Simulation summary

* B2 MgAg (space group No. 221): SevenNet-0 (machine-learned potential) unit cell volume 37.26 Å³, number of atoms in the cell 2
* tetragonal Ca₂MgPt₄Ge₃ (space group No. 115): r²SCAN unit cell volume (10 atoms) 189.1 Å³
* Al6NP2As3 (space group P3m1): GFN1-xTB (tight binding) unit cell volume 240.1 Å³, number of formula units Z 1, volume per atom 20.01 Å³
* rhombohedral Cu₄Ti₇S₁₆ (space group No. 160): r²SCAN unit cell volume (hexagonal axes, 81 atoms) 1484 Å³
* cubic TaIrGe (space group No. 215): r2SCAN+SOC unit cell volume 224.1 Å³, number of formula units Z 4
* tetragonal Li₂CdSiTe₄ (space group No. 121): PET-OMAD-S+D3(BJ) (machine-learned potential) unit cell volume 451.2 Å³, number of formula units Z 2
* antiperovskite Mn3ZnC (space group Pm-3m): SevenNet-0 (machine-learned potential) unit cell volume (Z = 1) 58.20 Å³
* CaAgAs (space group Pnma): r²SCAN unit cell volume 257.6 Å³, number of formula units Z 4
* monoclinic SrLa₃Ag₂Zn₂ (space group No. 8): HSE unit cell volume 463.6 Å³, number of formula units Z 2, volume per atom 28.98 Å³
* trigonal Ru₅Ni₂Ge₄ (space group No. 156): r²SCAN unit cell volume (11 atoms) 152.8 Å³, volume per atom 13.89 Å³
* orthorhombic Al₂NP (space group No. 26): r2SCAN+D3(BJ) unit cell volume 116.3 Å³, number of atoms in the cell 8
* tetragonal Cs₅HBr₄ (space group No. 139): GGA-PBEsol unit cell volume 891.3 Å³, number of formula units Z 2
* orthorhombic Hg₅InI (space group No. 44): r²SCAN unit cell volume 442.5 Å³, number of formula units Z 2, volume per atom 31.61 Å³
* orthorhombic Mn₃Pb (space group No. 63): GGA-PBEsol unit cell volume (16 atoms) 224.6 Å³
* rhombohedral Sc₄InN₅ (space group No. 166): r²SCAN unit cell volume (hexagonal axes) 351.4 Å³, number of formula units Z 3
* hexagonal Ru₃Rh (space group No. 187): GGA-PBEsol unit cell volume (4 atoms) 53.50 Å³
* rhombohedral Al₄Ta₃C₆ (space group No. 166): GGA-PBE unit cell volume (hexagonal axes) 442.0 Å³, number of atoms in the cell 39
* MoGa (space group I41/amd): r²SCAN unit cell volume 244.7 Å³, number of atoms in the cell 16, volume per atom 15.29 Å³
* wurtzite-derived zinc antimony nitride (space group No. 36): HSEsol unit cell volume 302.4 Å³, number of formula units Z 4, volume per atom 12.60 Å³
* cubic tin monoxide (space group No. 225): MACE-MPA-0 (machine-learned potential) unit cell volume (8 atoms) 139.7 Å³
* orthorhombic WIr₂ (space group No. 63): GGA-PBEsol unit cell volume 173.7 Å³, number of formula units Z 4, volume per atom 14.48 Å³
* tetragonal PbZnSTe (space group No. 123): GGA-PBEsol unit cell volume (4 atoms) 99.12 Å³
* triclinic LiNi₉O₁₀ (space group No. 2): r²SCAN unit cell volume 177.4 Å³, number of atoms in the cell 20
* rhombohedral Au₂AlGaO₄ (space group No. 166): r²SCAN unit cell volume (hexagonal axes) 277.8 Å³, number of formula units Z 3, volume per atom 11.58 Å³